Simulation summary

| Crystal | Symmetry | Theory | Remark | Result |
|---|---|---|---|---|
| CrMoO6 | Pmm2 | SevenNet-l3i5 (machine-learned potential) | doubtful: it relaxed to a cell whose proportions differ from the given one's by over 8% | conventional cell volume 126.6 Å³; number of atoms in the cell 8 |
| CuGaSiSe4 | C2 | PET-OMat-S (machine-learned potential) | - | cell volume (Z = 2) 336.4 Å³; volume per atom 24.03 Å³ |
| cinnabar (mercury sulfide) | - | PBE+D3(BJ) | - | unit cell volume (Z = 3) 142.9 Å³ |
| FePdNi2B2 | Fmm2 | GGA-PBEsol | - | unit cell volume 224.9 Å³; number of formula units Z 4 |
| AsTe2 | C2/m | GGA-PBEsol | - | cell volume V 326.6 Å³; number of atoms in the cell 12; volume per atom 27.21 Å³ |
| karrooite (MgTi2O5) | Cmcm | DFT-LDA | - | conventional cell volume 352.3 Å³; number of formula units Z 4 |
| barium orthostannate (Ba2SnO4) | I4/mmm | GGA-PBE | - | volume of the conventional unit cell 239.8 Å³; number of atoms in the cell 14 |
| HfGeSi4N8 | Pm | GFN1-xTB (tight binding) | - | cell volume 170.5 Å³; number of atoms in the cell 14 |
| europium monoxide (EuO) | R3m | GGA-PBEsol | not the ground state | unit-cell volume (hexagonal axes, 6 atoms) 117.2 Å³ |
| SrCdO2 | R-3m | HSE | - | unit cell volume (hexagonal axes) 177.8 Å³; number of atoms in the cell 12 |
| AgS | C2/c | DFT-LDA | - | cell volume V 144.7 Å³; number of formula units Z 4 |
| MgRh2In | R-3m | SevenNet-0 (machine-learned potential) | - | cell volume (hexagonal axes, 12 atoms) 193.6 Å³; volume per atom 16.13 Å³ |
| Ba4Se2BrCl3 | Cm | r2SCAN+SOC | - | cell volume 704.7 Å³; number of atoms in the cell 20 |
| Cd2MgZnSn4O12 | R3 | GGA-PBE | - | cell volume V (hexagonal axes, 60 atoms) 759.2 Å³ |
| Se2S | C2 | r2SCAN+rVV10 | - | volume of the unit cell 156.4 Å³; number of atoms in the cell 6 |
| Mg2LaPd | Cmcm | SOGGA | - | volume of the unit cell (Z = 4) 366.1 Å³; volume per atom 22.88 Å³ |
| Li2UCl5 | Pmmn | r2SCAN+U | - | volume of the unit cell (16 atoms) 389.1 Å³ |
| TiNbC2 | R-3m | MACE-MPA-0 (machine-learned potential) | - | unit cell volume (hexagonal axes) 129.5 Å³; number of atoms in the cell 12 |
| thionyl fluoride (SOF2) | P21/c | r2SCAN+rVV10 | - | volume of the unit cell 475.5 Å³; number of atoms in the cell 32 |
| α-cristobalite GeO2 | P41212 | r²SCAN | - | unit cell volume (Z = 4) 176.2 Å³; volume per atom 14.69 Å³ |
| HfTeO5 | C2/c | HSE | - | cell volume V 348.0 Å³; number of formula units Z 4; volume per atom 12.43 Å³ |
| HfMoO5 | C2/c | r2SCAN+D3(BJ) | - | cell volume V 433.3 Å³; number of formula units Z 4; volume per atom 15.47 Å³ |
| Ge2HfZrO6 | R3m | GGA-PBEsol | - | unit cell volume (hexagonal axes, 30 atoms) 419.0 Å³ |
| yttrium scandate (YScO3) | R32 | GGA-PBEsol | - | unit cell volume (hexagonal axes, 30 atoms) 386.6 Å³ |